Calculated properties

formula & space group & system & functional & remark & result \\
\hline
HfTe₃O₈ & Ia3̄ & XPS Hf 4f7/2 signal & hybrid DFT (HSE06) & - & core-level binding energy referenced to the VBM 13.78 eV \\
post-perovskite MgGeO3 & Cmcm & at 300 K & DFT (r2SCAN) & - & ω at 50% κ_ph accumulation (100 nm grains) 161 cm⁻¹; ω at 90% κ_ph accumulation (100 nm grains) 440 cm⁻¹ \\
ScPdSn & P6̄2m & - & DFT (r2SCAN) & - & average Bader volume of Sc 12.2 Å^3; average Bader volume of Pd 22.2 Å^3; average Bader volume of Sn 25.1 Å^3 \\
MgTaCoIr(1 0 0) slab & F4̄3m & top layer half a plane of CoIr, then MgTa & DFT (r2SCAN) & - & mean of the two principal surface stresses (tension positive) 1.5 N/m \\
monoclinic KClO₃ & - & with r2SCAN cell and atomic positions & AFQMC & - & binding energy per atom relative to free atoms 2.83 eV per atom \\
LaMnC2 & P41 & - & BLYP & - & electronic density of states near the Fermi level (within about 0.4 eV) 0.474 states/eV per atom; spin polarization around the Fermi energy -51.12 %; maximum atom-resolved spin moment 2.422 μ_B \\
Fr₄CdBi₂ & R3̄m & - & DFT (r2SCAN) & - & r2SCAN band gap without spin-orbit coupling 0.43 eV \\
LaNiRhGa₂ & P4/nmm & - & DFT (r2SCAN) & - & ρλ product along the least favorable axis 27.8 ×10⁻¹⁶ Ω m² \\
Cs2GeF2Cl4 & I4/mmm & Al substituting for Ge, 1 in 4 & DFT (r2SCAN) & - & substitution energy E_sub -1.8 eV \\
ZnCd₄S₄Se & P1 & - & hybrid DFT (HSE06) & - & first-shell S bond distance (max.) 2.558 Å \\
amorphous (ZrO₂)₀.₆₆₇(Bi₂O₃)₀.₂₆(Nb₂O₅)₀.₀₇₃ & - & - & r2SCAN+rVV10 & a learned potential made the glass; this method failed its lab check; its conductivities tend to be low & harmonic Allen-Feldman heat conductivity at room temperature 0.718 W m-1 K-1; coefficient of thermal diffusivity at room temperature 0.316 mm²/s \\
Rh₅PtIn₆ & Cmmm & - & DFT (r2SCAN) & - & Fermi-level DOS including spin-orbit effects 0.29 per eV per atom \\
BaGa₄O₇ & Pmn2₁ & - & DFT (r2SCAN) & - & spontaneous polarization P_s 78.5 μC cm⁻²; barrier height for polarisation switching, upper bound 39.1 meV per atom; polar well depth ΔE per atom (upper bound) 22.6 meV per atom; upper bound on the ideal switching field 20.4 MV/cm; total-energy difference E(nonpolar reference) − E(polar) 22.6 meV per atom \\
KMgBO₃ & P2₁3 & - & DFT (r2SCAN) & - & centroid of the K-projected phonon DOS 134 cm⁻¹; centroid of the Mg-projected phonon DOS 318 cm⁻¹; centroid of the B-projected phonon DOS 921 cm⁻¹; centroid of the O-projected phonon DOS 472 cm⁻¹ \\
Bi8S3 & R-3m & neutral Bi vacancy & r2SCAN+rVV10 & - & total magnetic moment change ΔM upon vacancy formation 0.00 μ_B \\
Sr₂P₂O₇ & C2/m & - & DFT (r2SCAN) & - & first-neighbor distance r(P–O) 1.52 Å; first-neighbor distance r(Sr–O) 2.48 Å \\
In7AlPSb7 & Pm & - & MS1 & doubtful: it includes the strain energy of another functional's geometry & formation energy per atom 0.0 eV per atom \\
Ga3AlAs2Sb2 & P1 & neutral H interstitial, 32-atom cell, from the pure elements & r2SCAN+D4 & doubtful: it includes the strain energy of another functional's geometry & energy of formation 1.3 eV \\
Eu₁₁Zn₆As₁₂ & C2/m & - & r2SCAN+rVV10 & - & first-neighbor distance r(Zn–As) 2.44 Å; NN As–As separation 2.54 Å; first-neighbor distance r(Eu–As) 2.94 Å \\
Y₃C₂Cl & P3̄m1 & - & hybrid DFT (HSE06) & - & V/N 19 Å^3/atom \\
NaMoSiO₅ & C2/c & - & r2SCAN+U shifted to the HSE06 gap & - & theoretical absorption threshold measured from the band-gap energy 0.54 eV; lowest photon energy with direct absorption coefficient α_dir ≥ 10 μm⁻¹ 1.59 eV; theoretical maximum power conversion efficiency of a 0.5 μm thick solar cell from direct absorption 15.6 % \\
Rb₂Sc₂Sb₂S & I4/mmm & - & PET-MAD-S 1.6 (machine-learned potential) & - & V/N 32 Å^3/atom \\
half-Heusler ZrIrAs & F4̄3m & for T = 600 K & DFT (r2SCAN) & - & median mean free path of heat-carrying phonons 24 nm; median group speed of heat-conducting phonon modes 2.4 km s⁻¹; median phonon lifetime (heat-carrying modes) 7.5 ps \\
Pd2Sn & Pnma & - & DFT (r2SCAN) & metallic, and in good metals electrons carry most of the heat & carrier thermal conductivity at room temperature according to the Wiedemann–Franz law 38 W m-1 K-1; bulk/shear modulus ratio 6.51; longitudinal speed of sound 3.98 km s⁻¹; S-wave velocity V_S 1.42 km s⁻¹; Debye velocity 1.61 km s⁻¹; θ_Debye 187 K; κ_ph,min 0.58 W m-1 K-1 \\
lead fluorapatite (Pb₅(PO₄)₃F) & - & - & hybrid DFT (HSE06) & - & theoretical electronic band gap 5.0 eV \\
MoNbAl₂ & P4/mmm & - & r2SCAN+rVV10 & - & ρ_0λ within the basal plane 7.633 10⁻¹⁶ Ω m²; ρλ figure of merit for c-axis transport 8.749 10⁻¹⁶ Ω m² \\
Rb₄U₃PuO₁₂ & I4/mmm & - & r2SCAN+U & - & first-neighbor distance r(U–O) 2.05 Å; first-neighbor distance r(Pu–O) 2.22 Å; first-neighbor distance r(Rb–O) 3.07 Å \\
Sr₃Sc₂TeO₉ & P3̄m1 & n-type carriers & r2SCAN + spin-orbit coupling & - & (PF/τ)_max (300 K) 20 ×10¹⁰ W/(m K² s); (PF/τ)_max (600 K) 25 ×10¹⁰ W/(m K² s); (PF/τ)_max (900 K) 22 ×10¹⁰ W/(m K² s) \\
T′-phase La₂CuO₄ & - & (100) biaxial strain, ε_∥ = -2.25%, ε_⊥ = 0 & HISS & - & electronic density of states near the Fermi level (within about 0.2 eV) 0.080 states/eV per atom; strain energy 15.15 meV per atom; mean in-plane stress σ_∥ (positive = tensile) -8.011 GPa \\
Ta₅Ge₃ & I4/mcm & - & G0W0 from r2SCAN & - & G0W0 electron lifetime at 2 eV 9.3 fs; G0W0 electron inelastic mean free path at 2 eV 2.5 nm; quasihole lifetime at 2 eV from one-shot GW 14.4 fs; inelastic mean free path (IMFP) of 2 eV holes from G₀W₀ 2.75 nm \\
In₄Ga₃Al₃O₁₂N₂ & P6̄m2 & - & hybrid DFT (HSE06) & - & theoretical smallest direct gap 2.67 eV; theoretical SOC-corrected band gap 2.66 eV \\
IrPd₃As₈ & R3̄ & - & DFT (r2SCAN) & - & elastic modulus c15 2.3 GPa \\